At the r²SCAN with HSE06 band edges level, Ge_Ca in Ca4GeP4 (P42/nmc) (under the most favorable growth conditions for the defect) (remark: further charges may be stable) shows a formation energy at the VBM for charge state +2 of 0.77 eV and a formation energy at the VBM for charge state 0 of 1.68 eV.